First-principles data

- Sn₂NbTi₅ [P4̄m2]: DFT (r2SCAN) magnetic moment at the Nb site -0.16 Bohr magnetons, magnetic moment at the Sn site -0.03 Bohr magnetons
- Mg5Al2Sn [I4/mcm]: DFT (r2SCAN) imaginary part of the interband dielectric function at 3 eV 9.5, imaginary part of the interband dielectric function at 5 eV 2.0